Calculated properties

r2SCAN+D3(BJ) run on C5H5ClISb [P21/m] finished: mean distance from the Sb site to its first shell of neighbours = 2.048 Å